Computed values

| compound | space group | theory | result |
|---|---|---|---|
| BaRh2Zn2 | I4/mmm | PBEsol | unit cell volume (10 atoms) 194.7 Å³; volume per atom 19.47 Å³ |
| La3Rh4Ge4 | Immm, No. 71 | BEEF-vdW | unit cell volume (22 atoms) 462.8 Å³ |